Calculated properties

## NbV<sub>3</sub>W (C2/m)
r²SCAN results
density of states at the Fermi energy: 1.20 per eV per atom

## Eu2O2Te (I4/mmm)
r²SCAN results
mean Bader atomic volume of europium: 17.5 Å³
mean Bader atomic volume of oxygen: 13.5 Å³
mean Bader atomic volume of tellurium: 43.8 Å³

## Sr<sub>3</sub>Sn<sub>2</sub>O<sub>7</sub> (Cmcm), CB electrons
HSE06 + SOC results
maximum power factor divided by relaxation time at 300 K: 2.7 ×10¹⁰ W/(m K² s)
maximum power factor divided by relaxation time at 600 K: 7.5 ×10¹⁰ W/(m K² s)
maximum power factor divided by relaxation time at 900 K: 13 ×10¹⁰ W/(m K² s)

## TaPtSi (P6<sub>3</sub>mc)
PET-OMat-S (machine-learned potential) results
volume: 15.8 Å3/atom